Simulation summary

HSE06 gives neutral antisite Mo on the W sublattice (Mo_W) (site 3 of 3) in TaW6Mo (P4/mmm) (32 atoms/cell) a near-Fermi-level density of states (DOS, window half-width ≈ 0.4 eV) of 0.309 states/eV per atom. r²SCAN with HSE06 band edges predicts that P on Se's site in Ba2B4Se13 (P21/c) (site 4e at 0.04 0.15 0.84, in the growth that favours it most) (remark: further charges may be stable) has an E_f(q = 0, EF = E_VBM) of 1.76 eV and an E_f(q = -1, EF = E_VBM) of 2.57 eV. r2SCAN gives Pd3Al2 (I4/mmm) an interband part of Im ε(ω) at a photon energy of 0.5 eV of 56, an interband part of Im ε(ω) at a photon energy of 0.75 eV of 20, an interband part of Im ε(ω) at a photon energy of 1 eV of 18, an interband part of Im ε(ω) at a photon energy of 1.25 eV of 13, an interband part of Im ε(ω) at a photon energy of 1.5 eV of 9.7 and an interband part of Im ε(ω) at a photon energy of 2 eV of 6.3. r2SCAN gives NbPS (Immm) an average Bader charge of Nb of 1.64 e, an average Bader charge of P of -0.70 e and an average Bader charge of S of -0.94 e. r²SCAN+rVV10 predicts that Na2Se·5H2O (Cmcm) has an energy cost of exfoliation per unit area (ΔE_exf) of 54.8 meV/Å², an exfoliation energy per atom of 86 meV/atom, an exfoliation energy without layer relaxation of 69.3 meV/Å² and a single-layer ionisation potential of 4.31 eV. r2SCAN predicts that LuNbO4 (lutetium orthoniobate) (C2/m) has a highest phonon frequency ω_max of 970 cm-1, a frequency of the highest longitudinal optical (LO) mode at the Γ point of 970 cm-1, a mean phonon frequency of 350 cm-1, a first-moment Debye temperature of 672 K, a largest phonon band gap of 0 cm-1 and an energy of zero-point lattice vibrations of 65.2 meV/atom. r²SCAN+rVV10 predicts that AgInI4 (I-4) has an EFG tensor eigenvalue Vzz for Ag of 0.33 ×10²¹ V/m², an asymmetry parameter of the electric field gradient at Ag of 0.00, an EFG tensor eigenvalue Vzz for In of 1.13 ×10²¹ V/m², an asymmetry parameter of the electric field gradient at In of 0.00, an abs(CQ) for In of 21.1 MHz and a highest NQR transition frequency for In of 3.51 MHz. mBJ gives CdZnAl4O8 (R3m) a computed bandgap energy of 3.97 eV. r²SCAN with HSE06 band edges gives a H interstitial (H_i) in Sr3SbBO3 (P6_3/mmc) a charge-state transition level (0/1−) referenced to the VBM of 1.46 eV and a charge-state transition level (0/1−) under the CBM of 1.47 eV. r2SCAN predicts that CsK2Sb2Br9 (P-3m1) has a r2SCAN gap without SOC of 1.94 eV. r²SCAN shifted to the HSE06 gap gives Cm2MoN4 (Fddd) a n (E ∥ a, λ = 589 nm) of 3.13, a refractive index n along [010] at λ = 589 nm of 3.14 and an index of refraction along c at a wavelength of 589 nm of 3.02. r²SCAN+rVV10 predicts that AgInBi2 (P4/mmm) has a DOS(EF) of 0.38 per eV per atom. HSE06 gives a Ti self-interstitial (Ti_i) in BaTi2O5 (BT2) (Pnma) a charge-state transition level (4+/3+) referenced to the VBM of 3.32 eV and a charge-state transition level (4+/3+) under the CBM of 1.21 eV. r2SCAN predicts that Zr3Zn5 (Amm2) has an average volume per atom of 17.5 Å^3/atom. PBEsol gives RbCdInBr6 (P312) an average volume per atom of 36.1 Å^3/atom. r2SCAN gives SnGe3O8 (Immm) an average longitudinal optical (LO) phonon energy of 78 meV. r2SCAN predicts that Sr2CuO2Br (R-3m) (300 K) has a median free path of the heat carriers of 20 nm, a median group speed of heat-conducting phonon modes of 2.0 km s⁻¹ and a median relaxation time of heat-carrying phonons of 9.7 ps. HSE06 gives triplite-type Co2(PO4)F (C2/c) a computed bandgap energy of 4.89 eV. r2SCAN predicts that Cr3SnC (Cmcm) has a net spin moment of 0.00 μB/atom. r2SCAN predicts that RhZn5 (Immm) has a C11 of 212 GPa, a C12 of 72.6 GPa, a C13 of 116 GPa, a C22 of 282 GPa, a C23 of 52.1 GPa and a C33 of 241 GPa. PBEsol gives Ca on the In site (Ca_In) in rock-salt indium(II) selenide (site fraction 1/16) a substitution energy E_sub of -2.76 eV. optB86b-vdW predicts that PuIr2Si2 (P4/nmm) (+2.25% uniaxial deformation along [110]) (remark: not the ground state) has a near-Fermi-level density of states (DOS, window half-width ≈ 0.2 eV) of 1.968 states/eV per atom, a spin polarization around the Fermi energy of 75.84 % and a highest spin magnetic moment among all atomic sites of 4.898 μB. HSE06+D3(BJ) predicts that ordered ZnSi0.5Ge0.5Se3 (R3) (+0.75% uniaxial deformation along [0001]) has a computed direct band gap of 1.139 eV, a strain energy of 0.169 meV/atom and an axial stress under uniaxial loading (tensile positive) of 0.314 GPa. r2SCAN predicts that CaLaPdSi2 (C2/m) has a bare intraband plasma frequency ħω_p of 2.67 eV, a smallest principal Drude plasma energy ħω_p of 2.07 eV, an energy of the lowest plasmon mode of 13.34 eV, a solar energy absorption of an opaque layer of 52 %, a T_vis of a 10 nm film of 35 % and a bandwidth of hyperbolic dispersion of 0.00 eV.